Calculated properties

formula & space group & method & result \\
\hline
Nb$_{4}$NiP & P4/mcc, no. 124 & DFT-r2SCAN & intraband plasma frequency Ω$_{p}$ 3.0 eV; Fermi velocity v$_{F}$ (rms) 0.27 ×10⁶ m/s; logarithmic average phonon frequency ω$_{log}$ 20 meV; Allen–Dynes root-mean-square phonon frequency ω$_{2}$ 22 meV; λ⟨ω²⟩ 270 meV²; phonon energy at 50% of the integrated e-ph coupling strength λ 19 meV \\
HfRhIrZn & F$\bar{4}$3m, no. 216 & DFT-r2SCAN & intraband plasma frequency Ω$_{p}$ 2.7 eV; Fermi velocity v$_{F}$ (rms) 0.66 ×10⁶ m/s; DOS at E$_{F}$ summed over both spin channels 0.10 per eV per atom; λ 0.06; λ$_{tr}$ 0.06; λ$_{tr}$-weighted median phonon energy 14 meV \\